{"compound": "orthorhombic V6Cr5Ge", "space_group": "#71", "method": "r2SCAN with spin–orbit coupling", "magnetic anisotropy energy [meV per magnetic atom]": 0.00}
{"compound": "tetragonal Co3RuAl4", "space_group": "#123", "method": "r2SCAN with spin–orbit coupling", "magnetic anisotropy energy [meV per magnetic atom]": 0.037}
{"compound": "tetragonal CrRh5P", "space_group": "#123", "method": "r2SCAN with spin–orbit coupling", "magnetic anisotropy energy [meV per magnetic atom]": 0.10}
{"compound": "tetragonal potassium trifluoromanganate", "space_group": "#140", "method": "r2SCAN with spin–orbit coupling", "magnetic anisotropy energy [meV per magnetic atom]": 0.0008}
{"compound": "monoclinic manganese hexafluorozirconate", "space_group": "#12", "method": "r2SCAN with spin–orbit coupling", "magnetic anisotropy energy [meV per magnetic atom]": 0.0093, "spin magnetisation [T]": 0.53}